DFT results

* aluminum arsenide (110) [F-43m]/strontium tungstate (001) [I41/a]: r2SCAN+rVV10 work of separation 0.85 J m-2, shortest nearest-neighbor distance across the interface 1.86 Å, interface dipole barrier 0.97 eV
* strontium zinc oxide (001) [Pnma]/molybdenum diselenide (0001) [P63/mmc]: r2SCAN+rVV10 work of separation 0.551 J m-2, shortest nearest-neighbor distance across the interface 2.99 Å, interface dipole barrier -0.260 eV
* indium (001) [I4/mmm]/yttrium platinum antimonide (100) [F-43m]: r2SCAN+rVV10 (remark: this method failed a lab check: work of separation) work of separation 1.49 J m-2
* P42/nmc Nb4O5(101) on Pnma NiGe(101): r2SCAN+rVV10 work of separation 2.17 J m-2, shortest nearest-neighbor distance across the interface 1.97 Å, interfacial contact potential -1.28 eV
* Fm-3m NiSi2(111) on Fm-3m RbBr(100): r2SCAN+rVV10 (remark: this method failed a lab check: work of separation) work of separation 0.27 J m-2
* P4/mmm PdHg(110) on Pnma Sb2Se3(100): r2SCAN+rVV10 (remark: this method failed a lab check: work of separation) work of separation 0.63 J m-2
* tungsten (110)/dimolybdenum carbide (101) (ζ-Fe2N structure) interface: r2SCAN+rVV10 work of separation 4.85 J m-2, min(W_sep, 2γ_metal) 4.85 J m-2, contact angle θ 76.2 °, equilibrium interface separation deq 1.58 Å
* Fd-3m LiZn(100) on Pbca PdSe2(001): r2SCAN+rVV10 (remark: this method failed a lab check: work of separation) work of separation 1.42 J m-2
* chromium monoboride (010) [Cmcm]/MgCu2 (111) [Fd-3m], fit 3: r2SCAN+rVV10 work of separation 3.79 J m-2, shortest nearest-neighbor distance across the interface 2.03 Å, interfacial contact potential 0.525 eV
* yttrium orthosilicate (11-1) [C2/c]/tin selenide (100) [Pnma]: r2SCAN+rVV10 work of separation 0.69 J m-2, shortest nearest-neighbor distance across the interface 2.20 Å, interface dipole barrier -1.07 eV
* antimony (0001) [R-3m]/gold (111) [Fm-3m]: r2SCAN+rVV10 work of separation 1.10 J m-2, shortest nearest-neighbor distance across the interface 2.67 Å, interfacial contact potential -0.827 eV
* diiron boride (101) [I4/mcm]/calcium orthogermanate (100) [Pnma]: r2SCAN+rVV10 (remark: this method failed a lab check: work of separation) work of separation 1.20 J m-2
* CuAu(101) on NbO(110) (niobium monoxide structure): r2SCAN+rVV10 work of separation 2.43 J m-2, min(W_sep, 2γ_metal) 2.43 J m-2, contact angle θ 43 °, equilibrium interface separation deq 2.10 Å
* F-43m ScAuSn(110) on P-4m2 InGaP2(112) [zincblende (110)]: r2SCAN+rVV10 work of separation 1.53 J m-2, shortest nearest-neighbor distance across the interface 2.51 Å, interface dipole barrier -0.299 eV
* potassium (110)/C-terminated Ti3AlC (001) (antiperovskite structure) interface: r2SCAN+rVV10 work of separation 0.94 J m-2, min(W_sep, 2γ_metal) 0.26 J m-2, contact angle θ 0 °, equilibrium interface separation deq 2.75 Å
* Ir(111) on SiO2(0001) (quartz structure): r2SCAN+rVV10 (remark: this method failed a lab check: a work of adhesion's change between two substrates) work of separation 0.370 J m-2, min(W_sep, 2γ_metal) 0.368 J m-2, contact angle θ 151 °